r2SCAN+U predicts that Ba2VO4 (P21/c) (at 300 K) has a ρc_v of 2.00 MJ/(m³ K). r2SCAN gives Rb2PdC2 (P-3m1) (at 300 K) a ρc_v of 1.32 MJ/(m³ K). r2SCAN gives Mn2Ru(CN)6 (P-31m) (at 300 K) a ρc_v of 2.06 MJ/(m³ K). r2SCAN gives CuO₄Se (#2) (absolute temperature 300 K) a ρc_v of 2.19 MJ/(m³ K).